Calculated properties

Ca<sub>2</sub>Co<sub>6</sub>As<sub>5</sub> in I4/mmm, no. 139 was studied in DFT (PBE), where its unit cell volume (Z = 2) equals 406.4 Å³.
Within r2SCAN meta-GGA, PdAuSn in I4mm, no. 107 is found to have a unit cell volume (Z = 2) of 109.7 Å³.
GeO<sub>2</sub> in P6<sub>3</sub>22, no. 182 was studied in DFT (PBEsol), where its unit cell volume equals 207.1 Å³, its number of formula units Z equals 4 and its volume per atom equals 17.26 Å³.
Within DFT (PBE), BeHg<sub>2</sub>Zn<sub>2</sub>O<sub>5</sub> in C2/m, no. 12 is found to have a cell volume V of 260.3 Å³ and a number of atoms in the cell of 20.
Within DFT-LDA, YInGa<sub>2</sub>Al<sub>2</sub>As<sub>6</sub> in Cm, no. 8 is found to have a volume of the conventional unit cell (Z = 2) of 590.7 Å³.
La<sub>2</sub>ZrN<sub>2</sub>S<sub>2</sub> in I4/mmm, no. 139 was studied in r2SCAN meta-GGA, where its volume of the conventional unit cell equals 269.1 Å³, its number of atoms in the cell equals 14 and its volume per atom equals 19.22 Å³.
Within r2SCAN+rVV10, GaCrSe<sub>3</sub> in P-3m1, no. 164 is found to have a unit-cell volume (10 atoms) of 226.4 Å³.
Within BEEF-vdW, P<sub>2</sub>Se in P2<sub>1</sub>/m, no. 11 is found to have a volume of the conventional unit cell (6 atoms) of 140.7 Å³.
Within PET-OMAD-S (machine-learned potential), NaCl-type GaTe is found to have a unit cell volume (8 atoms) of 194.8 Å³.
Within r2SCAN meta-GGA, CdScRhPt in F-43m, no. 216 is found to have a unit cell volume of 267.0 Å³ and a number of formula units Z of 4.
Si<sub>7</sub>C in P-43m, no. 215 was studied in r2SCAN meta-GGA, where its unit-cell volume equals 138.1 Å³, its number of formula units Z equals 1 and its volume per atom equals 17.26 Å³.
Within r2SCAN+rVV10, GeP<sub>3</sub> in R-3m, no. 166 is found to have a volume of the unit cell (hexagonal axes) of 427.7 Å³ and a number of atoms in the cell of 24.